Be2Si2As3P [No. 5] by r2SCAN meta-GGA -> ε∞ (r2SCAN) 9.41
Ba5Ga6O14 [Cmc21] by r2SCAN meta-GGA -> ε∞ (r2SCAN) 3.44
KYP2O7 [No. 63] by r2SCAN meta-GGA -> ε∞ (r2SCAN) 2.55
CuPt-ordered GaAlAs2 [No. 160] by r2SCAN meta-GGA -> ε∞ (r2SCAN) 9.79
rocksalt PbTe by r2SCAN meta-GGA -> ε∞ (r2SCAN) 23.46 [experiment: electronic permittivity = 33 (approximate value)]